{"compound": "beta-InSe", "space_group": "P6_3/mmc, #194", "method": "strained cells' levels (r²SCAN, without spin-orbit coupling)", "deformation potential E_def of the valence band [eV]": 2.7}
{"compound": "LiTiCoSi", "space_group": "F-43m, #216", "system": "temperature: 900, bands: hse06, carriers: holes, doping: 19", "method": "strained cells' levels (r²SCAN, without spin-orbit coupling)", "deformation potential E_def of the valence band [eV]": 1.6}
{"compound": "BeCdGe2P4", "space_group": "I-4", "method": "strained cells' levels (r²SCAN, without spin-orbit coupling)", "deformation potential E_def of the valence band [eV]": 2.5}
{"compound": "BeSnP2", "space_group": "I-42d", "system": "temperature: 600, bands: hse06, carriers: holes, doping: 19", "method": "strained cells' levels (r²SCAN, without spin-orbit coupling)", "deformation potential E_def of the valence band [eV]": 2.3}
{"compound": "Rb3Ag3P2", "space_group": "R-3m, #166", "method": "strained cells' levels (r²SCAN, without spin-orbit coupling)", "deformation potential E_def of the valence band [eV]": 1.4}